DFT results

Crystal; Space group; Method; Result
SrZn₄O₅; C2/m; MACE-MPA-0 (machine-learned potential); volume of the conventional unit cell (Z = 2) 238.0 Å³
RuIr; P-6m2; r2SCAN; "volume of the conventional unit cell (2 atoms) 27.80 Å³; volume per atom 13.90 Å³"
Ba₂ZrTiO₆; Fm3̄m; MACE-MPA-0 (machine-learned potential); "volume of the conventional unit cell 568.7 Å³; number of formula units Z 4"
CaCdPb; P6₃mc; PBE; "volume of the conventional unit cell 172.3 Å³; number of atoms in the cell 6; volume per atom 28.71 Å³"
TiSiTe2; Pmm2; rev-vdW-DF2; volume of the conventional unit cell (Z = 1) 99.88 Å³
Ba₂SiSe₄; P2₁/m; r²SCAN+rVV10; "volume of the conventional unit cell 419.7 Å³; number of atoms in the cell 14"
AgCu; Amm2; HSE06; "volume of the conventional unit cell (12 atoms) 206.8 Å³; volume per atom 17.23 Å³"
Ni2GeSi; Pmc21; PBE; "volume of the conventional unit cell 103.8 Å³; number of formula units Z 2; volume per atom 12.97 Å³"